Computed values

HoMg(110)/CaZrO3(010) | r2SCAN+rVV10 (remark: this method failed a lab check: work of separation) | work of separation: 1.72 J/m^2
Li3Fe2(PO4)3 in R-3, no. 148 | r2SCAN+U | O c-axis RMS displacement at 298 K: 0.097 Å | rms displacement of O perpendicular to c at 298 K: 0.091 Å
TiNbAl6 in Cmme, no. 67, at 6 GPa | DFT-PBEsol | reflectance R at λ = 589 nm: 51.02 % | index of refraction at 589 nm: 4.400 | k (589 nm): 2.602 | index of refraction at 193 nm: 1.135 | k (193 nm): 3.248
P4/nmm WO3(001) on P4/nmm SrTiN2(001) | r2SCAN+rVV10 | d_min (film–substrate): 2.46 Å
ordered Mg2In2.5Al0.5 in P4/m, no. 83 | DFT-r2SCAN | ε2^inter(3 eV): 5.9 | ε2^inter(5 eV): 1.1
LaCmZr2O7 in Imma, no. 74 | r2SCAN shifted to the HSE06 gap | threshold energy for direct absorption of 1 per micrometer: 5.10 eV | theoretical optical absorption onset relative to Eg: 0.44 eV | threshold energy for direct absorption of 10 per micrometer: 6.03 eV | coefficient of direct absorption for 589 nm light: 0.00 per μm | ideal solar conversion efficiency of a 0.5 micron thick PV cell without phonon-assisted absorption: 0.0 %
HgGaBr in P3m1, no. 156 | r2SCAN+rVV10 | Re(ε) at 633 nm: 16 | imaginary part of the dielectric constant at a wavelength of 633 nm: 4.4
orthorhombic YFeO3 in Pnma | r2SCAN+U, an upper bound | ferroelectric double-well depth: 0.0 meV atom⁻¹ | polarisation switching energy barrier Eb: 0.0 meV atom⁻¹
Hf2In2C in R-3m | rMS-RPBEl | atomic volume: 19.4 Å³/atom
Ti6W3NiPd2 in Immm | r2SCAN+rVV10 | atomic volume: 15.0 Å³/atom
Pd3AuGa4 in R3, no. 146 | DFT-r2SCAN | N(EF) including spin-orbit coupling: 0.18 per eV per atom
vaterite-type GdBO3 in C2/c, no. 15 | DFT-r2SCAN | formation energy from the elements: -3.31 eV per atom
SiTe2 in P2_1/c, no. 14 | r2SCAN+SOC (remark: The undoped crystal's own electrons and holes change the coefficient by 10 μV/K or more up to 10¹⁸ per cm³ at 900 K, and the second set's often at heavier doping and lower temperature too. Those values hang on the gap, and on giving electrons and holes the same relaxation time. r2SCAN usually makes a gap too narrow. HSE06 gives these bands a gap of 1.17 eV) | undoped electrical conductivity over relaxation time at 600 K: 0.0015 ×10¹⁸ per Ω m s | undoped electrical conductivity over relaxation time at 900 K: 0.042 ×10¹⁸ per Ω m s
diopside (CaMgSi2O6) in C2/c | DFT-HSE06 | theoretical minimum direct band gap: 6.97 eV
2D heterostructure SnO/HgI2 | r2SCAN+rVV10 with HSE06 band edges | band offset CBM(SnO) − CBM(HgI2): 1.68 eV
K2WSe4 in Pnma | r2SCAN+rVV10 shifted to the HSE06 gap | refractive index along the a axis at 589 nm: 2.84 | refractive index n along [010] at λ = 589 nm: 3.27 | refractive index n in the crystallographic c direction at λ = 589 nm: 3.14
CoNiRh in Imm2, no. 44 | DFT-r2SCAN | EFG tensor eigenvalue Vzz for Co: -0.57 ×10²¹ V/m² | EFG asymmetry (Co): 1 | magnitude of the Co quadrupole coupling constant: 5.80 MHz | Co NQR frequency ν_NQR (highest line): 1.11 MHz | EFG tensor eigenvalue Vzz for Ni: 1.67 ×10²¹ V/m² | EFG asymmetry (Ni): 0.19
(11-1) C6H8MnO4 surface in C2/c, no. 15, top layer H, then H and MnHO, from the bulk band edges | r2SCAN+rVV10 | CBM depth below vacuum: 1.94 eV
AuZn2 in Immm, no. 71 | DFT-PBEsol | minimum optical phonon frequency ω_min at the Γ point (imaginary modes negative): 110.9 1/cm
Ag2NiPdF6 in P-1, no. 2 | DFT-HSE06 | theoretical bandgap energy: 2.99 eV
Zr5TiZn4 in P4/mmm | DFT-r2SCAN | volume scaling exponent of the magnetic moment: 0.81 | bulk modulus B: 108 GPa
Y6PdAu5 in Cmmm, no. 65 | DFT-r2SCAN | N(EF) including spin-orbit coupling: 0.50 per eV per atom
UTcNi2 in P4/mmm, no. 123 | DFT-r2SCAN | ⟨q_Bader⟩(U): 0.99 e | ⟨q_Bader⟩(Tc): -0.27 e | ⟨q_Bader⟩(Ni): -0.36 e
ZB GaAs | DD-r2SCANH with spin-orbit coupling | theoretical bandgap energy: 1.36 eV; vs experiment: band gap = 1.42 eV (sphalerite, 298 K)